Calculations on beta-MnO2 (space group P42/mnm) with r2SCAN+U yield an elastic constant (C11) of 308 GPa, an elastic constant (C12) of 254 GPa, an elastic constant (C13) of 158 GPa, an elastic constant (C33) of 509 GPa, an elastic constant (C44) of 162 GPa and an elastic constant (C66) of 257 GPa.
Calculations on Fe₂HfZr (space group Fm3̄m) with DFT (r2SCAN) yield an elastic constant (C11) of 279 GPa, an elastic constant (C12) of 69.7 GPa and an elastic constant (C44) of 54.2 GPa.
Calculations on Hf₄NiRh (space group I422) with DFT (r2SCAN) yield an elastic constant (C11) of 182 GPa, an elastic constant (C12) of 178 GPa, an elastic constant (C13) of 94.7 GPa, an elastic constant (C33) of 168 GPa, an elastic constant (C44) of 0.6 GPa and an elastic constant (C66) of 2.6 GPa.
Calculations on orthorhombic CuGeO3 (space group Pmma) with r2SCAN+rVV10 yield an elastic constant (C44) of 33.9 GPa, an elastic constant (C55) of 28.6 GPa and an elastic constant (C66) of 37.9 GPa.
Calculations on AgInS2 (space group Pna21) with DFT (r2SCAN) yield an elastic constant (C44) of 13.9 GPa, an elastic constant (C55) of 12.2 GPa and an elastic constant (C66) of 14.1 GPa.
Calculations on terbium ruthenate pyrochlore with DFT (r2SCAN) yield an elastic constant (C11) of 341 GPa, an elastic constant (C12) of 147 GPa and an elastic constant (C44) of 95.7 GPa.
Calculations on Bi₂Se₄Zn (space group C2/m) with r2SCAN+rVV10 yield an elastic constant (C11) of 57.1 GPa, an elastic constant (C12) of 19.7 GPa, an elastic constant (C13) of 29.1 GPa, an elastic constant (C22) of 69.0 GPa, an elastic constant (C23) of 25.8 GPa and an elastic constant (C33) of 52.9 GPa.
With DFT (r2SCAN), we obtain for Au₂La₃Zn₉ (space group Immm) an elastic constant (C11) of 132 GPa, an elastic constant (C12) of 63.7 GPa, an elastic constant (C13) of 46.0 GPa, an elastic constant (C22) of 104 GPa, an elastic constant (C23) of 64.1 GPa and an elastic constant (C33) of 128 GPa.
With DFT (r2SCAN), we obtain for Zn2BeO3 (space group Imm2) an elastic constant (C11) of 246 GPa, an elastic constant (C12) of 75.3 GPa, an elastic constant (C13) of 131 GPa, an elastic constant (C22) of 310 GPa, an elastic constant (C23) of 158 GPa and an elastic constant (C33) of 236 GPa.
Calculations on CH₅ClNO₃PZn (space group P2₁/c) with r2SCAN+rVV10 yield an elastic constant (C11) of 54.8 GPa, an elastic constant (C12) of 20.3 GPa, an elastic constant (C13) of 32.3 GPa, an elastic constant (C22) of 47.5 GPa, an elastic constant (C23) of 23.5 GPa and an elastic constant (C33) of 51.9 GPa.
Calculations on BaGa₄Se₇ (BGSe) (space group Pc) with r2SCAN+rVV10 yield an elastic constant (C44) of 7.9 GPa, an elastic constant (C55) of 21.5 GPa, an elastic constant (C66) of 18.8 GPa, an elastic constant (C15) of 0.0 GPa, an elastic constant (C25) of 0.5 GPa and an elastic constant (C35) of -0.1 GPa.
With DFT (r2SCAN), we obtain for Fe₂Ir (space group C2/m) an elastic constant (C46) of 2.3 GPa.
Calculations on AgPt2Te3 (space group P-3m1) with DFT (r2SCAN) yield an elastic constant (C11) of 106 GPa, an elastic constant (C12) of 39.1 GPa, an elastic constant (C13) of 37.1 GPa, an elastic constant (C33) of 55.3 GPa, an elastic constant (C44) of 14.7 GPa and an elastic constant (C14) of 8.9 GPa.
Calculations on LaSiBO5 (space group P31) with DFT (r2SCAN) yield an elastic constant (C11) of 222 GPa, an elastic constant (C12) of 76.4 GPa, an elastic constant (C13) of 123 GPa, an elastic constant (C33) of 274 GPa, an elastic constant (C44) of 70.2 GPa and an elastic constant (C14) of -3.8 GPa.
Calculations on CsHMoO₉P₂ (space group P2₁/c) with DFT (r2SCAN) yield an elastic constant (C44) of 17.9 GPa, an elastic constant (C55) of 10.2 GPa, an elastic constant (C66) of 6.3 GPa, an elastic constant (C15) of -1.5 GPa, an elastic constant (C25) of 2.8 GPa and an elastic constant (C35) of 2.8 GPa.
Calculations on AlPt₉Zr₂ (space group P4/mmm) with DFT (r2SCAN) yield an elastic constant (C11) of 335 GPa, an elastic constant (C12) of 196 GPa, an elastic constant (C13) of 196 GPa, an elastic constant (C33) of 335 GPa, an elastic constant (C44) of 126 GPa and an elastic constant (C66) of 124 GPa.